Calculated properties

TiAg (space group Pm3̄m, cubic); AM05+SOC (remark: another spin order may be lower); total magnetic moment: 0.95 μB/formula unit
KAg₂NbS₄ (space group Pma2, orthorhombic); r2SCAN+rVV10; total spin moment: 0.00 μB per formula unit
BaNi₈P₄ (space group I4/m, tetragonal); DFT (PBE); net magnetic moment: 0.00 μB per formula unit
Heusler MnPd₂Sb (space group Fm3̄m, cubic); DFT-LDA; net moment: 4.19 μB/formula unit
Tl₂TiO₅ (space group Pnma, orthorhombic); r2SCAN+U+rVV10; total spin moment: 0.00 μB per formula unit
α-Cr₂O₃; DFT-LDA; total spin moment per formula unit: 0.00 μB
CaGeN2 (space group Pna21); DFT-LDA; net magnetic moment: 0.00 μB per formula unit
CrIr₃ (space group Pm3̄m, cubic); HSE06 hybrid DFT (remark: doubtful); magnetic moment: 1.34 μB per formula unit